Simulation summary

We ran PBE on La4SbP3 (Pm-3m) and found that its volume of the unit cell is 237.2 Å³, its number of formula units Z is 1 and its volume per atom is 29.65 Å³.

When ZnMgO₂ (P3m1) is calculated with PBE, the unit-cell volume is 49.11 Å³ and the number of formula units Z is 1.

We ran OFR2 on RuMo₃ (P4/mmm) and found that its cell volume is 60.12 Å³ and its number of atoms in the cell is 4.

When Sn₂Pb₄Se₄TeS (Amm2) is calculated with PBEsol, the volume of the unit cell is 678.7 Å³, the number of formula units Z is 2 and the volume per atom is 28.28 Å³.

We ran PET-MAD-S 1.6 (machine-learned potential) on Ru2RhPt (P4mm) and found that its volume of the unit cell (Z = 1) is 55.95 Å³.

When HfSb (P63/mmc) is calculated with r²SCAN, the unit cell volume is 99.36 Å³ and the number of atoms in the cell is 4.

We ran r2SCAN+rVV10 on Cs2Sn3Sb2S10 (P21/c) and found that its unit cell volume (Z = 2) is 982.9 Å³.

When SnSiO₄ (P2₁) is calculated with BLYP (remark: doubtful: it relaxed to a cell whose proportions differ from the given one's by over 8%), the cell volume is 190.2 Å³ and the number of formula units Z is 2.

When TaCu₂LaBa₂O₈ (P4/mmm) is calculated with r²SCAN, the cell volume (14 atoms) is 190.3 Å³.

We ran LDA on AlCu₂Ba (R-3m) and found that its conventional cell volume (hexagonal axes) is 258.1 Å³ and its number of formula units Z is 3.

When Nb5Pd (P4/mmm) is calculated with OFR2, the cell volume is 103.4 Å³ and the number of formula units Z is 1.

We ran SCAN+rVV10 on Mo₂WTaS₈ (P3m1) and found that its conventional cell volume (Z = 1) is 220.5 Å³ and its volume per atom is 18.38 Å³.